DFT results

| Formula | Symmetry | Method | Unit cell volume [Å³] | Number of atoms in the cell | Volume per atom [Å³] |
|---|---|---|---|---|---|
| Co2B | I4/mcm | optB86b-vdW | 102.8 | 12 | 8.570 |